First-principles data

We ran r²SCAN+rVV10 on kesterite-type Cu2ZnSiSe4 and found that its unit cell volume (16 atoms) is 333.8 Å³.
We ran PBE0 on Ga2Al2B3P7 (Imm2, #44) and found that its unit cell volume (28 atoms) is 455.0 Å³ and its volume per atom is 16.25 Å³.
When CaZnP2 (P21/m, #11) is calculated with DFT-r2SCAN, the volume of the conventional unit cell is 310.7 Å³ and the number of atoms in the cell is 16.
When Mg4CoPt3Sb4 (P-43m, #215) is calculated with PET-OMat-S (machine-learned potential), the unit cell volume is 248.5 Å³ and the number of formula units Z is 1.
We ran DFT-HSE06 on ZrTiV10 (C2/m, #12) and found that its unit-cell volume (24 atoms) is 341.7 Å³.
When ZnHgTe2 (P-4m2, #115) is calculated with WC, the unit cell volume is 123.8 Å³ and the number of atoms in the cell is 4.
We ran HISS on W3Ta4Mo5 (Imm2, #44) and found that its unit cell volume (24 atoms) is 387.7 Å³.
We ran DFT-PBEsol on NiCu8 (I4/mmm) and found that its conventional cell volume (18 atoms) is 201.2 Å³ and its volume per atom is 11.18 Å³.